First-principles data

SnRh(10-10) slab (space group P63/mmc), thickness t = 10.1 Å
functional: PBEsol+DMFT
electronic specific-heat coefficient γ: 1.656 mJ/(mol K²)

In4Au2Ni (space group R-3m), at the lattice parameters of PdAu2In4
functional: PBEsol+DMFT
electronic specific-heat coefficient γ: 7.840 mJ/(mol K²)

PbCu2S2Te (space group Imm2), under 1.5 GPa
functional: PBEsol+DMFT
electronic specific-heat coefficient γ: 11.406 mJ/(mol K²)

ZrTiPd (space group I4mm)
functional: PBEsol+DMFT
electronic specific-heat coefficient γ: 8.901 mJ/(mol K²)

Cr5Mo (space group C2/m)
functional: PBEsol+DMFT
electronic specific-heat coefficient γ: 11.682 mJ/(mol K²)

GaCo4Ru3 (space group P4/mmm), at the lattice parameters of Fe3Co4Ga
functional: PBEsol+DMFT
electronic specific-heat coefficient γ: 82.08 mJ/(mol K²)

SnNi6Rh8Ge (space group Cmmm)
functional: PBEsol+DMFT
electronic specific-heat coefficient γ: 80.64 mJ/(mol K²)

Ti2CoS4 (space group C2/m)
functional: PBEsol+DMFT
electronic specific-heat coefficient γ: 18.599 mJ/(mol K²)